First-principles data

[r²SCAN] In2SbTe (P4/mmm): DOS near E_F (about ±0.4 eV) = 0.346 states/eV per atom
[r²SCAN] TaCoIrAl5 (P2, monoclinic), P2 ordered phase: DOS near E_F (about ±0.4 eV) = 0.480 states/eV per atom, relative energy vs. Pmm2 ordering = 44.09 meV atom⁻¹